Computed values

| Compound | Symmetry | System | Method | Calculated band gap [eV] |
|---|---|---|---|---|
| BaLa2ZnTe5 | I4/mcm | - | HSE06 | 0.76 |
| C$_{10}$H$_{18}$CuN$_2$O$_8$ | P2$_1$/c | - | HSE06 | 3.49 |
| Tl$_2$MnCr$_3$F$_{12}$ | R-3m | - | r2SCAN+U | 0.00 |
| BiSbSeTe$_2$ | - | free-standing 2D crystal | HSEsol | 1.05 |
| MgGaAlO$_4$ | Imma | - | HSE06 | 5.29 |
| RbKLiP | P6$_3$mc | - | LDA | 0.00 |
| K$_2$UZrO$_6$ | Fm-3m | - | r²SCAN | 2.33 |
| Cs4HFBr2 | P2/m | - | HSE06 | 4.31 |
| rubidium disulfide (Rb$_2$S$_2$) | P-62m | - | r2SCAN+rVV10 | 1.84 |
| IrSF | P3m1 | free-standing 2D crystal, 4 ML | HSE06+D3(BJ) | 0.53 |
| Rb$_2$LiInAs$_2$ | Ibam | - | HSE06 | 1.45 |
| BaGeF$_4$ | P4/mmm | - | HSE06 | 4.42 |